B2 Ir2 N1 Sr1 (I4/mmm, No. 139), under an applied pressure of 5 GPa by DFT (PBEsol) => lowest ω_opt(Γ) (< 0 if imaginary) 125.0 1/cm
O4 Pu1 Rb5 (P-1, No. 2) by r2SCAN+rVV10 => conduction-band effective mass 0.45 m0